## AuCu3-type YSn3 [Pm-3m, #221]
r²SCAN results
unit-cell volume (4 atoms): 103.5 Å³
volume per atom: 25.88 Å³

## hexagonal ZrRhGa intermetallic [P63/mmc, #194]
r²SCAN results
cell volume (Z = 2): 98.90 Å³

## monoclinic cadmium vanadium selenide Cd31VSe32 [C2/m, #12]
r²SCAN results
unit cell volume: 2931 Å³
number of formula units Z: 2

## Pd2Al [Cmc21]
LDA results
conventional cell volume: 171.6 Å³
number of formula units Z: 4
volume per atom: 14.30 Å³

## tetragonal Hf2VIn intermetallic [P4/mmm, #123]
MACE-MPA-0 (machine-learned potential) results
volume of the unit cell: 79.22 Å³
number of formula units Z: 1

## tetragonal BaAl4 intermetallic [I4/mmm, #139]
PBEsol results
unit cell volume: 229.2 Å³
number of formula units Z: 2

## Zr4NiCo [I422]
PBEsol results
volume of the conventional unit cell (12 atoms): 211.3 Å³

## rhombohedral scandium manganese molybdenum oxide Sc2MnMoO6 [R3, #146]
PBEsol results
remark: doubtful
cell volume V (hexagonal axes): 337.6 Å³
number of formula units Z: 3